Calculated properties

* CuAlGeS<sub>4</sub> [I-4, No. 82], at 600 K: r2SCAN κ<sub>L</sub> ∥ a (within one 100 nm grain) 2.5 W/(m·K), b-axis lattice thermal conductivity of a single 100 nm grain 2.5 W/(m·K), phonon thermal conductivity in the c direction inside one 100 nm grain 2.4 W/(m·K)
* Dy<sub>2</sub>SnS<sub>5</sub> [Pbam, No. 55], at 600 K: r2SCAN κ<sub>L</sub> ∥ a (within one 100 nm grain) 1.1 W/(m·K), b-axis lattice thermal conductivity of a single 100 nm grain 1.4 W/(m·K), phonon thermal conductivity in the c direction inside one 100 nm grain 1.9 W/(m·K)
* ZnFeGaO<sub>4</sub> [Imma, No. 74], at 600 K: r²SCAN+U κ<sub>L</sub> ∥ a (within one 100 nm grain) 5.5 W/(m·K), b-axis lattice thermal conductivity of a single 100 nm grain 5.4 W/(m·K), phonon thermal conductivity in the c direction inside one 100 nm grain 5.4 W/(m·K)
* SnSi<sub>2</sub>As<sub>4</sub> [P-42m, No. 111], at 300 K: r2SCAN κ<sub>L</sub> ∥ a (within one 100 nm grain) 7.5 W/(m·K), b-axis lattice thermal conductivity of a single 100 nm grain 7.5 W/(m·K), phonon thermal conductivity in the c direction inside one 100 nm grain 4.3 W/(m·K)
* Y<sub>2</sub>MoO<sub>5</sub> [Pnma, No. 62], at 600 K: r²SCAN+U κ<sub>L</sub> ∥ a (within one 100 nm grain) 2.9 W/(m·K), b-axis lattice thermal conductivity of a single 100 nm grain 4.3 W/(m·K), phonon thermal conductivity in the c direction inside one 100 nm grain 3.1 W/(m·K)
* GdAlO3 [R-3c], at 600 K: r2SCAN κ<sub>L</sub> ∥ a (within one 100 nm grain) 2.9 W/(m·K), b-axis lattice thermal conductivity of a single 100 nm grain 2.9 W/(m·K), phonon thermal conductivity in the c direction inside one 100 nm grain 3.8 W/(m·K)
* MgScMoO<sub>4</sub> [Imma, No. 74], at 300 K: r²SCAN+U κ<sub>L</sub> ∥ a (within one 100 nm grain) 12 W/(m·K), b-axis lattice thermal conductivity of a single 100 nm grain 12 W/(m·K), phonon thermal conductivity in the c direction inside one 100 nm grain 12 W/(m·K)
* BiAsO<sub>3</sub> [P2<sub>1</sub>/c, No. 14], at 300 K: r²SCAN+rVV10 κ<sub>L</sub> ∥ a (within one 100 nm grain) 2.3 W/(m·K), b-axis lattice thermal conductivity of a single 100 nm grain 1.2 W/(m·K), phonon thermal conductivity in the c direction inside one 100 nm grain 2.0 W/(m·K)
* Ca<sub>2</sub>HfSnO<sub>6</sub> [P2<sub>1</sub>/c, No. 14], at 600 K: r2SCAN κ<sub>L</sub> ∥ a (within one 100 nm grain) 2.6 W/(m·K), b-axis lattice thermal conductivity of a single 100 nm grain 2.5 W/(m·K), phonon thermal conductivity in the c direction inside one 100 nm grain 2.6 W/(m·K)
* Na<sub>3</sub>Ca<sub>3</sub>InP<sub>4</sub> [P6<sub>3</sub>mc, No. 186], at 300 K: r2SCAN κ<sub>L</sub> ∥ a (within one 100 nm grain) 0.83 W/(m·K), b-axis lattice thermal conductivity of a single 100 nm grain 0.83 W/(m·K), phonon thermal conductivity in the c direction inside one 100 nm grain 1.1 W/(m·K)
* ZnAl<sub>2</sub>SeS<sub>3</sub> [P1, No. 1], at 300 K: r2SCAN κ<sub>L</sub> ∥ a (within one 100 nm grain) 4.5 W/(m·K), b-axis lattice thermal conductivity of a single 100 nm grain 4.6 W/(m·K), phonon thermal conductivity in the c direction inside one 100 nm grain 5.2 W/(m·K)
* Ba<sub>3</sub>SnO [Imma, No. 74], at 300 K: r²SCAN+rVV10 κ<sub>L</sub> ∥ a (within one 100 nm grain) 0.92 W/(m·K), b-axis lattice thermal conductivity of a single 100 nm grain 0.93 W/(m·K), phonon thermal conductivity in the c direction inside one 100 nm grain 0.96 W/(m·K)